Computed values

Within DFT-r2SCAN, the (001) surface of Cu2RuO5 (C2/m) (ending in O over Ru) is found to have a m_loc of the uppermost Ru sites of 0.47 μ_B and a m_loc of the uppermost Cu sites of 0.34 μ_B.
Within DFT-r2SCAN, the (01-11) surface of Cs2TcF6 (P-3m1) (ending in 2 F over F) is found to have a m_loc of the uppermost Tc sites of 1.70 μ_B.
Within r²SCAN+rVV10, the (100) surface plane of C22H34Co2N2O20 (P-1, No. 2) (O (out of CO) termination above half a plane of H, CO, O, half a plane of H, H, C (out of CO) and C) is found to have a m_loc of the uppermost Co sites of 2.58 μ_B.
The (100) surface of Gd2CoGe2 (C2/m) (ending in half a plane of Gd2Ge2 over Ge) was studied in DFT-r2SCAN, where its m_loc of the uppermost Gd sites equals 7.06 μ_B and its m_loc of the uppermost Co sites equals 1.55 μ_B.
Within DFT-r2SCAN, the (01-12) surface plane of Fe6Ge4Li (R-3m, No. 166) (half a plane of Li termination above Fe) is found to have a m_loc of the uppermost Fe sites of 2.84 μ_B.